First-principles data

At the r2SCAN level, zirconium titanate [P2/c] (at 600 K) shows a lattice thermal conductivity (k_L) of 3.7 W/m·K, an isotope-pure lattice thermal conductivity (LTC) of 3.7 W/m·K, a κ_lat (grain size 100 nm) of 3.3 W/m·K, a thermal diffusivity of the lattice of 1.0 mm²/s, a constant-volume volumetric heat capacity ρc_v of 3.58 MJ/(m³ K) and an anharmonic phonon linewidth as a percentage of phonon frequency (weighted by heat capacity) of 5.2.

According to r2SCAN, K₃Tm(PO₄)₂ [P2₁/m] (at 300 K) has a lattice thermal conductivity (k_L) of 1.3 W/m·K, an isotope-pure lattice thermal conductivity (LTC) of 1.3 W/m·K, a κ_lat (grain size 100 nm) of 1.2 W/m·K, a thermal diffusivity of the lattice of 0.60 mm²/s and a constant-volume volumetric heat capacity ρc_v of 2.20 MJ/(m³ K).